Calculated properties

DFT-r2SCAN predicts that the cerium promethium samarium nitride Ce2PmSmN4 in P2/m, monoclinic has an E_hull of 0.0 meV per atom, a DOS at E_F of 0.52 per eV per atom, a γ_bare of 9.76 mJ/(mol K²), a density of 8.04 g/cm³ and a net magnetization M excluding the 4f moments of promethium and samarium of 0.00 μB per formula unit.
DFT-r2SCAN gives the lanthanum cobalt silicide La3Co4Si4 in Immm, orthorhombic an E_hull of 103 meV per atom, a cohesive energy of 5.03 eV atom⁻¹, a DOS at E_F of 0.70 per eV per atom, a γ_bare of 18.0 mJ/(mol K²) and a density of 6.30 g/cm³.
DFT-r2SCAN predicts that the ytterbium aluminum germanide Yb7Al5Ge8 in C2/m, monoclinic has an E_hull of 0.0 meV per atom, a cohesive energy of 3.83 eV atom⁻¹, a DOS at E_F of 0.54 per eV per atom, a γ_bare of 25.6 mJ/(mol K²), a density of 7.59 g/cm³ and a formation energy per atom including spin-orbit coupling of -0.678 eV atom⁻¹.
DFT-r2SCAN gives the magnesium copper silicide Mg2CuSi2 in C2/m, monoclinic an E_hull of 57 meV per atom, a cohesive energy of 3.45 eV atom⁻¹, a DOS at E_F of 0.23 per eV per atom, a γ_bare of 2.75 mJ/(mol K²) and a density of 3.39 g/cm³.
DFT-r2SCAN gives YCu2Zn2 in I4/mmm an E_hull of 55 meV per atom, a cohesive energy of 3.24 eV atom⁻¹, a DOS at E_F of 0.47 per eV per atom, a γ_bare of 5.55 mJ/(mol K²) and a density of 6.94 g/cm³.
DFT-r2SCAN predicts that Cu5Sn in F-43m has an E_hull of 89 meV per atom, a cohesive energy of 3.70 eV atom⁻¹, a DOS at E_F of 0.41 per eV per atom, a γ_bare of 5.76 mJ/(mol K²), a density of 9.04 g/cm³ and a formation energy per atom including spin-orbit coupling of 0.091 eV atom⁻¹.
DFT-r2SCAN predicts that Sc8PdAg2 in C2/m has an E_hull of 58 meV per atom, a cohesive energy of 4.07 eV atom⁻¹, a DOS at E_F of 0.57 per eV per atom, a γ_bare of 14.7 mJ/(mol K²) and a density of 4.71 g/cm³.
DFT-r2SCAN predicts that La5MgAl4 in P4/mmm has an E_hull of 70 meV per atom, a cohesive energy of 3.90 eV atom⁻¹, a DOS at E_F of 0.59 per eV per atom, a γ_bare of 13.8 mJ/(mol K²) and a density of 4.81 g/cm³.
DFT-r2SCAN predicts that the Mg-Ga compound Mg13Ga3 in Amm2, orthorhombic has an E_hull of 60 meV per atom, a cohesive energy of 1.95 eV atom⁻¹, a DOS at E_F of 0.35 per eV per atom, a γ_bare of 13.3 mJ/(mol K²) and a density of 2.56 g/cm³.
DFT-r2SCAN predicts that the hafnium tantalum nitride HfTaN in P3m1, trigonal has an E_hull of 78 meV per atom, a cohesive energy of 7.57 eV atom⁻¹, a DOS at E_F of 0.20 per eV per atom, a γ_bare of 1.44 mJ/(mol K²), a density of 14.5 g/cm³ and a formation energy per atom including spin-orbit coupling of -1.210 eV atom⁻¹.
DFT-r2SCAN predicts that the Y-Rh-Pt compound Y8RhPt5 in I-4, tetragonal has an E_hull of 37 meV per atom, a cohesive energy of 5.87 eV atom⁻¹, a DOS at E_F of 0.50 per eV per atom, a γ_bare of 16.5 mJ/(mol K²), a density of 9.05 g/cm³ and a formation energy per atom including spin-orbit coupling of -1.076 eV atom⁻¹.
DFT-r2SCAN gives the La-Ag-Al compound La4AgAl in P4/mmm, tetragonal an E_hull of 42 meV per atom, a cohesive energy of 3.92 eV atom⁻¹, a DOS at E_F of 0.79 per eV per atom, a γ_bare of 11.22 mJ/(mol K²) and a density of 6.07 g/cm³.
DFT-r2SCAN gives the lanthanum magnesium germanide La2MgGe in P4/mmm, tetragonal an E_hull of 118 meV per atom, a cohesive energy of 3.87 eV atom⁻¹, a DOS at E_F of 0.50 per eV per atom, a γ_bare of 4.76 mJ/(mol K²) and a density of 5.44 g/cm³.
DFT-r2SCAN predicts that V2MnNiIr2Al2 in P-4m2, tetragonal has an E_hull of 91 meV per atom, a cohesive energy of 5.42 eV atom⁻¹, a DOS at E_F of 0.64 per eV per atom, a γ_bare of 12.00 mJ/(mol K²), a density of 10.24 g/cm³ and a formation energy per atom including spin-orbit coupling of -0.589 eV atom⁻¹.
DFT-r2SCAN gives Na4MgCdPb2 in P-6m2 an E_hull of 0.0 meV per atom, a cohesive energy of 1.84 eV atom⁻¹, a DOS at E_F of 0.05 per eV per atom, a γ_bare of 0.88 mJ/(mol K²), a density of 4.68 g/cm³ and a formation energy per atom including spin-orbit coupling of -0.260 eV atom⁻¹.
DFT-r2SCAN predicts that Ca2IrPt3Ge4 in P-4m2 has an E_hull of 9 meV per atom, a cohesive energy of 5.20 eV atom⁻¹, a DOS at E_F of 0.31 per eV per atom, a γ_bare of 7.3 mJ/(mol K²), a density of 10.39 g/cm³ and a formation energy per atom including spin-orbit coupling of -0.798 eV atom⁻¹.
DFT-r2SCAN predicts that the Sc-Mo-Ga compound Sc2MoGa5 in I4mm, tetragonal has an E_hull of 88 meV per atom, a cohesive energy of 3.91 eV atom⁻¹, a DOS at E_F of 0.43 per eV per atom, a γ_bare of 8.08 mJ/(mol K²) and a density of 6.68 g/cm³.
DFT-r2SCAN gives the Hf-Ti-V compound HfTi2V in P4/mmm, tetragonal an E_hull of 43 meV per atom, a cohesive energy of 5.07 eV atom⁻¹, a DOS at E_F of 1.10 per eV per atom, a γ_bare of 10.36 mJ/(mol K²), a density of 7.50 g/cm³ and a formation energy per atom including spin-orbit coupling of 0.021 eV atom⁻¹.
DFT-r2SCAN predicts that the Ni-Ir compound NiIr in C2/m, monoclinic has an E_hull of 52 meV per atom, a cohesive energy of 5.86 eV atom⁻¹, a DOS at E_F of 1.01 per eV per atom, a γ_bare of 4.76 mJ/(mol K²), a density of 16.64 g/cm³ and a formation energy per atom including spin-orbit coupling of 0.019 eV atom⁻¹.
DFT-r2SCAN gives the Ti-Fe-Ni compound TiFeNi14 in P4/mmm, tetragonal an E_hull of 43 meV per atom, a cohesive energy of 4.76 eV atom⁻¹, a DOS at E_F of 1.13 per eV per atom, a γ_bare of 42.6 mJ/(mol K²) and a density of 8.86 g/cm³.
DFT-r2SCAN predicts that the Ca-Mg-Sn compound CaMg5Sn6 in C2/m, monoclinic has an E_hull of 123 meV per atom, a cohesive energy of 2.69 eV atom⁻¹, a DOS at E_F of 0.26 per eV per atom, a γ_bare of 7.3 mJ/(mol K²), a density of 4.82 g/cm³ and a formation energy per atom including spin-orbit coupling of -0.176 eV atom⁻¹.
DFT-r2SCAN gives Ti3SnN in Cmcm an E_hull of 0.0 meV per atom, a cohesive energy of 5.50 eV atom⁻¹, a DOS at E_F of 0.62 per eV per atom, a γ_bare of 7.30 mJ/(mol K²), a density of 6.14 g/cm³ and a formation energy per atom including spin-orbit coupling of -1.077 eV atom⁻¹.
r²SCAN+rVV10 gives the gold bismuth telluride AuBi2Te in R-3m, rhombohedral an E_hull of 59 meV per atom, a cohesive energy of 2.91 eV atom⁻¹, a DOS at E_F of 0.54 per eV per atom, a γ_bare of 5.08 mJ/(mol K²), a density of 10.77 g/cm³ and a formation energy per atom including spin-orbit coupling of -0.024 eV atom⁻¹.
DFT-r2SCAN gives the Sr-Pt-Zn-Ga compound SrPtZnGa in R3m, rhombohedral an E_hull of 37 meV per atom, a cohesive energy of 3.65 eV atom⁻¹, a DOS at E_F of 0.39 per eV per atom, a γ_bare of 3.68 mJ/(mol K²), a density of 7.65 g/cm³ and a formation energy per atom including spin-orbit coupling of -0.687 eV atom⁻¹.